formula; space group; theory; remark; result
RhPtAl; Pnma; r²SCAN; -; "unit cell volume 168.2 Å³; number of formula units Z 4"
In3Al3As4P2; Cm; r²SCAN; -; "cell volume 590.8 Å³; number of formula units Z 2"
W2CoAl3; R-3m; EAM (force field); doubtful: it relaxed to a cell whose proportions differ from the given one's by over 8%; "volume of the conventional unit cell (hexagonal axes) 275.2 Å³; number of atoms in the cell 18; volume per atom 15.29 Å³"
LiZnIn; C2/m; PET-OMAD-S (machine-learned potential); -; "cell volume V (Z = 4) 217.2 Å³; volume per atom 18.10 Å³"
CsPdBr3; C2/m; PBEsol; -; unit cell volume (20 atoms) 716.2 Å³
H4SnNCl3; R3; rev-vdW-DF2; -; "unit-cell volume (hexagonal axes) 509.2 Å³; number of formula units Z 3"
CaWO4; I41/a; PBEsol; -; volume of the unit cell (Z = 4) 308.2 Å³
monoclinic AlNbO4; C2/m; PBEsol; -; "cell volume 281.9 Å³; number of formula units Z 4; volume per atom 11.75 Å³"
YRu2P2; I4/mmm; TM; -; "unit cell volume 153.3 Å³; number of atoms in the cell 10"
Sc2InN3; P-3m1; LDA; -; "cell volume V 68.48 Å³; number of formula units Z 1"
SrPb(CO3)2; Cm; r²SCAN; -; "cell volume V 259.8 Å³; number of atoms in the cell 20"
VFe5Pd2; I4/mmm; PBEsol; doubtful; "unit-cell volume 195.1 Å³; number of formula units Z 2"